DFT results

| Formula | Space group | Theory | Remark | Electron band mass [m0] |
|---|---|---|---|---|
| ordered Al2Sn0.5Si0.5Te | I-4, no. 82 | mBJ | doubtful | 0.41 |
| Pb2CuPaS5 | Cmc2_1, no. 36 | r²SCAN | - | 8.30 |